DFT results

| Formula | Symmetry | Case | Method | Remark | Result | experiment |
|---|---|---|---|---|---|---|
| YF3 | Pm-3m | - | r2SCAN shifted to the HSE06 gap | - | onset of direct absorption at 10 per μm 10.50 eV; direct absorption at 589 nm 0.00 per μm; efficiency of an ideal solar cell 0.5 μm thick by direct absorption 0.0 % | - |
| monoclinic Al3Fe2La3 | C2/m | - | DFT-r2SCAN | - | resistivity times mean free path along worst axis 35.0 ×10⁻¹⁶ Ω m²; spin polarisation of current -14 % | - |
| Ta2SnSe4 | Imm2 | (100) surface, 5.1 Å film | DFT-r2SCAN | - | density of states within about 0.2 eV of the Fermi level 0.328 states/eV per atom | - |
| trigonal Zr(HPO3)2 (zirconium phosphite) | P-3 | conduction electrons | r2SCAN with spin–orbit coupling | - | Seebeck coefficient at 600 K (doping 1e+18 per cm³) -666 μV/K; Seebeck coefficient at 600 K (doping 1e+19 per cm³) -468 μV/K; Seebeck coefficient at 600 K (doping 1e+20 per cm³) -278 μV/K; Seebeck coefficient at 600 K (doping 1e+21 per cm³) -136 μV/K | - |
| monoclinic C6H4BCl3N2Se | C2/m | - | r2SCAN+rVV10 | - | elastic constant (C46) 0.3 GPa | - |
| rhombohedral AlZnSbTe | R3m | - | DFT-HSE06 | - | volume 29.2 Å³ per atom | - |
| w-aluminum nitride | - | under +3% shear between [1-100] and [11-20] | DFT-HSE06 | - | calculated band gap 5.61 eV | unstrained AlN (2H, P63mc): band gap 6.2 eV (direct) |
| Ni8In2Sb | C2/m | - | SevenNet-0 (machine-learned potential) | - | formation energy -0.02 eV per atom | - |
| orthorhombic InIrSr3 | Pmmn | - | DFT-r2SCAN | - | elastic constant (C44) 2.9 GPa; elastic constant (C55) 17.6 GPa; elastic constant (C66) 13.4 GPa | - |
| tetragonal PdMoZr2 | P4/mmm | - | r2SCAN+rVV10 | - | surface energy of the lowest termination of the easiest face 1.73 J/m²; work function of the lowest termination of the easiest face 3.44 eV | - |
| tetragonal Pt12PdHf3 | P4/mmm | - | DFT-r2SCAN | - | interband ε2 (3 eV) 20; interband ε2 (5 eV) 10 | - |
| monoclinic TiV4O8 | C2/m | - | MACE-MPA-0 (machine-learned potential) | not the ground state | lowest optical phonon at the zone centre (negative if imaginary) -122.2 cm⁻¹ | - |
| cubic SnRuFeTi | F-43m | - | DFT-r2SCAN | - | electrons per atom (filled shells, Sn 5s) 1.3; band centre from the valence band top (filled shells, Sn 5s) -9.18 eV; electrons per atom (filled shells, Sn 5p) 2.9; band centre from the valence band top (filled shells, Sn 5p) -4.42 eV | - |
| LiGa(110) on top of ZnSnSb2(110) | - | - | r2SCAN+rVV10 | - | shortest distance across 2.50 Å; interface dipole -0.220 eV | - |
| rhombohedral ZrBi3Tl3Se8 | R-3m | - | r2SCAN+rVV10 | - | field gradient Vzz (Zr) 0.67 ×10²¹ V/m²; field gradient's asymmetry (Zr) 0.00; quadrupole coupling size (Zr) 2.85 MHz; highest NQR line (Zr) 0.855 MHz | - |
| orthorhombic InBiBa2Se5 | Cmc21 | missing indium atom | r2SCAN+rVV10 with HSE06 band edges | further charges may be stable | transition level above valence band (+3/+1) 0.23 eV; transition level below conduction band (+3/+1) 1.55 eV; transition level above valence band (+1/-1) 0.75 eV; transition level below conduction band (+1/-1) 1.03 eV; transition level above valence band (-1/-3) 1.07 eV; transition level below conduction band (-1/-3) 0.71 eV | - |
| monoclinic ScBi3Se6 | P21/m | - | strained cells' levels (r2SCAN, without spin-orbit coupling) | - | holes' deformation potential 1.4 eV | - |
| rhombohedral BeZn3S4 | R3m | conduction electrons | r2SCAN with spin–orbit coupling | - | Seebeck coefficient at 900 K (doping 1e+18 per cm³) -504 μV/K; Seebeck coefficient at 900 K (doping 1e+19 per cm³) -315 μV/K; Seebeck coefficient at 900 K (doping 1e+20 per cm³) -180 μV/K | - |
| monoclinic UBeRbS4 | P21/m | - | DFT-r2SCAN | - | band centre from the valence band top (filled shells, S 3p) -2.38 eV | - |
| orthorhombic HoNaSiO4 | Pnma | - | DFT-r2SCAN | 4f levels left out | energy above hull 0.0 meV/atom; density 5.13 g/cm³ | - |
| Cs2GeS4 | C2/m | - | r2SCAN+rVV10 | - | rms displacement along one axis at 298 K (Cs) 0.158 Å; rms displacement along one axis at 298 K (Ge) 0.128 Å; rms displacement along one axis at 298 K (S) 0.147 Å | - |
| tetragonal GaRu2Sc3 | P4/mmm | +2% biaxial (001) strain at constant perpendicular cell length | DFT-HSE06 | - | calculated band gap 0.00 eV | - |
| Rb3CeU2S6 | C2/m | - | r2SCAN+rVV10 | - | energy above hull 0.0 meV/atom; cohesive energy 4.99 eV/atom; density 5.10 g/cm³; formation energy with spin-orbit coupling -1.866 eV/atom | - |
| cubic ordered RuGe0.5Si0.5 | Fm-3m | - | MACE-MPA-0 (machine-learned potential) | - | lowest optical phonon at the zone centre (negative if imaginary) 187.5 cm⁻¹ | - |